First-principles data

Mg<sub>30</sub>TiVO<sub>32</sub> in P4/mmm, #123 | r2SCAN+U | N<sub>v</sub> at 300 K 6.4e+20 cm^-3 | spacing between the uppermost valence band and the next one of like spin 0.04 eV | E<sub>VBM</sub> − E<sub>VBM</sub>(opposite spin) 1.00 eV
In<sub>2</sub>AlAsSe<sub>3</sub> in Cm, #8, p-type carriers | r2SCAN + spin-orbit coupling (remark: The undoped crystal's own electrons and holes change the coefficient by 10 μV/K or more up to 10¹⁸ per cm³ at 900 K, and the second set's often at heavier doping and lower temperature too. Those values hang on the gap, and on giving electrons and holes the same relaxation time. r2SCAN usually makes a gap too narrow. HSE06 gives these bands a gap of 1.36 eV) | Seebeck coefficient at 300 K and a carrier concentration of 1e+18 cm⁻³ 588 μV K⁻¹ | Seebeck coefficient at 300 K and a carrier concentration of 1e+19 cm⁻³ 390 μV K⁻¹ | Seebeck coefficient at 300 K and a carrier concentration of 1e+20 cm⁻³ 195 μV K⁻¹ | Seebeck coefficient at 300 K and a carrier concentration of 1e+21 cm⁻³ 38 μV K⁻¹
Ti2Pd2SnGe in Pm | r²SCAN | m<sub>e</sub>* 1.10 m_e
GaAl<sub>2</sub>Te<sub>3</sub> in C2/m, #12 | r2SCAN+rVV10 | E<sub>form</sub> -0.44 eV atom⁻¹
kermesite (antimony oxysulfide) in P-1, #2, O-site vacancy, 2i site at (0.07, 0.91, 0.07), under the growth conditions most favorable for the defect | r2SCAN+rVV10 with HSE06 band edges (remark: further charges may be stable) | defect formation energy of the +2 charge state for E<sub>F</sub> at the valence band edge -1.87 eV | defect formation energy of the 0 charge state for E<sub>F</sub> at the valence band edge 1.61 eV
Zr<sub>2</sub>TiSn in P4/mmm, #123 | r²SCAN | magnitude of the Ti spin magnetic moment with spin-orbit coupling 1.44 Bohr magnetons
LaYMn4Ge4 in P4/mmm | r²SCAN | lanthanum 5d density of states at the Fermi energy per eV per lanthanum atom 1.15 | lanthanum 4f density of states at the Fermi energy per eV per lanthanum atom 0.059 | yttrium 4d density of states at the Fermi energy per eV per yttrium atom 0.30 | manganese 3d density of states at the Fermi energy per eV per manganese atom 0.52 | germanium 4s density of states at the Fermi energy per eV per germanium atom 0.030 | germanium 4p density of states at the Fermi energy per eV per germanium atom 0.17
hexagonal Cr<sub>2</sub>AlC(0001)/InSe(0001) (P-6m2) junction | r2SCAN+rVV10 | shortest film–substrate distance 2.31 angstrom | interfacial dipole shift -0.326 eV
RbCuO in I4/mmm, #139 | r²SCAN | bulk modulus B 31 GPa
Ba<sub>2</sub>InO<sub>3</sub>F in P4/nmm, #129 | r²SCAN | formation energy relative to the convex hull 0.0 meV per atom | cohesive energy E<sub>c</sub> 5.08 eV atom⁻¹ | theoretical density 6.24 g/cm^3
BiSbTe<sub>3</sub> in P2/m, #10, Bi-site vacancy, at the chemical potential limit most favorable to the defect | r2SCAN+rVV10 with HSE06 band edges (remark: further charges may be stable) | E<sub>form</sub> (E<sub>F</sub> at midgap) 0.29 eV
Cs<sub>2</sub>GeSe<sub>3</sub> in C2/m, #12 | HSE | high-frequency dielectric constant 3.89 | RI 1.97 | linear birefringence 0.172 | below-gap reflectance 0.107 | α<sub>e</sub> 26.0 Å³ per formula unit